Simulation summary

1. triclinic CuAuCdGeS3Te (space group P1), at 4 GPa: GGA-PBEsol softest optical mode frequency at q = 0 (negative if unstable) 33.97 cm⁻¹
2. IrB (space group P63/mmc): SOGGA softest optical mode frequency at q = 0 (negative if unstable) 169.2 cm⁻¹
3. tetragonal Ti3Co2Cu (space group P4/mmm), +3% biaxial strain in the (001) plane: r²SCAN (remark: doubtful) softest optical mode frequency at q = 0 (negative if unstable) 114.3 cm⁻¹
4. AsSI (space group C2/m): r2SCAN+D3(BJ) softest optical mode frequency at q = 0 (negative if unstable) -72.55 cm⁻¹
5. CrB-type YCo: GGA-PBEsol softest optical mode frequency at q = 0 (negative if unstable) 109.5 cm⁻¹
6. hexagonal MnAl6Ga2 (space group P-62m): LDA softest optical mode frequency at q = 0 (negative if unstable) 83.27 cm⁻¹
7. tetragonal Zn4NiAu (space group P4/mmm), on the lattice of Pt4NiAu: r²SCAN softest optical mode frequency at q = 0 (negative if unstable) 26.08 cm⁻¹
8. trigonal Hf2SnS3Se3 (space group P3m1), -3% biaxial strain in the (0001) plane: rVV10 softest optical mode frequency at q = 0 (negative if unstable) 18.77 cm⁻¹
9. triclinic TlIn3H4Te4 (space group P1): MACE-MPA-0+D3(BJ) (machine-learned potential) (remark: doubtful: it relaxed to a cell whose proportions differ from the given one's by over 8%) softest optical mode frequency at q = 0 (negative if unstable) -79.50 cm⁻¹
10. rhombohedral Zn2SiGeSe6 (space group R3): optPBE-vdW softest optical mode frequency at q = 0 (negative if unstable) 59.00 cm⁻¹
11. HgSn4SeTe4 (space group I4mm), on the lattice of PbSn4SeTe4: PET-OMAD-S (machine-learned potential) softest optical mode frequency at q = 0 (negative if unstable) -65.84 cm⁻¹
12. monoclinic Na2TlInBr4 (space group P2/m), +1.5% uniaxial strain along [100]: GGA-PBEsol softest optical mode frequency at q = 0 (negative if unstable) 29.16 cm⁻¹
13. tetragonal ZrCoNiSi2 (space group I-4m2), +2% uniaxial strain along [001], other dimensions held: PET-OMat-S (machine-learned potential) softest optical mode frequency at q = 0 (negative if unstable) 153.6 cm⁻¹
14. monoclinic Ba3Mg2As4 (space group C2/m), at 1.5 GPa: SOGGA softest optical mode frequency at q = 0 (negative if unstable) 59.85 cm⁻¹
15. C6H4ClNO2 (space group P1), at 1 GPa: HSE06+D3(BJ) softest optical mode frequency at q = 0 (negative if unstable) 69.13 cm⁻¹
16. MnGaP2O8 (space group C2), on the lattice of AlGaP2O8: GGA-PBEsol softest optical mode frequency at q = 0 (negative if unstable) 58.85 cm⁻¹